DFT results

crystal, functional, E − E_start [eV]
"Si: the Si(001) surface with 1 Cl, 1 Ge and 3 Si added, structure 3bd5d1", PBEsol, -0.30